Simulation summary

According to PBEsol+DMFT, intermetallic Sc$_{3}$RuIr$_{2}$Al$_{3}$ (space group #189) has a largest lasting moment of a d shell in the paramagnet of 0.034 μB, a largest instantaneous moment of a d shell of 1.404 μB and a mass enhancement of the quasiparticles of 1.016.
According to PBEsol+DMFT, the barium nickel bromide BaNiBr$_{6}$ (space group #166) has a largest lasting moment of a d shell in the paramagnet of 0.044 μB and a largest instantaneous moment of a d shell of 1.066 μB.
According to PBEsol+DMFT, CrCo2Ni2 (space group C2/m) has a largest lasting moment of a d shell in the paramagnet of 1.013 μB, a largest instantaneous moment of a d shell of 2.394 μB and a mass enhancement of the quasiparticles of 1.978.
According to PBEsol+DMFT, the titanium zinc oxide Ti$_{3}$ZnO (space group #194) has a largest lasting moment of a d shell in the paramagnet of 0.234 μB, a largest instantaneous moment of a d shell of 1.651 μB and a mass enhancement of the quasiparticles of 1.333.